First-principles data

La2BiO5 (C2) was studied in r2SCAN, where its electron Frohlich coupling equals 2.72, its electron polaron binding equals 156 meV, its electron polaron mass equals 2.0 m_e, its hole Frohlich coupling equals 5.83 and its mean longitudinal polar phonon equals 55 meV.
ordered AlAs0.5P0.5 (P-4m2) was studied in r2SCAN, where its electron Frohlich coupling equals 0.239, its electron polaron binding equals 13 meV, its electron polaron mass equals 0.32 m_e, its hole Frohlich coupling equals 0.353, its hole polaron binding equals 20 meV and its hole polaron mass equals 0.57 m_e.
Sr2V2O7 (P-1) was studied in r2SCAN, where its electron Frohlich coupling equals 18.0, its hole Frohlich coupling equals 7.74 and its mean longitudinal polar phonon equals 51 meV.
Within r2SCAN, B2O25S6Zn4 (P-3) is found to have an electron Frohlich coupling of 2.80, an electron polaron binding of 185 meV, an electron polaron mass of 1.0 m_e, a hole Frohlich coupling of 10.5 and a mean longitudinal polar phonon of 63 meV.
Within r²SCAN+rVV10 and r²SCAN, GeSc2Te4 (C2/m) is found to have an electron Frohlich coupling of 0.693, an electron polaron binding of 14 meV, an electron polaron mass of 0.35 m_e, a hole Frohlich coupling of 0.937, a hole polaron binding of 19 meV and a hole polaron mass of 0.68 m_e.
Within r²SCAN+rVV10 and r²SCAN, NaSmTe2 (R-3m) is found to have an electron Frohlich coupling of 1.39, an electron polaron binding of 30 meV, an electron polaron mass of 0.56 m_e, a hole Frohlich coupling of 1.44, a hole polaron binding of 31 meV and a hole polaron mass of 0.69 m_e.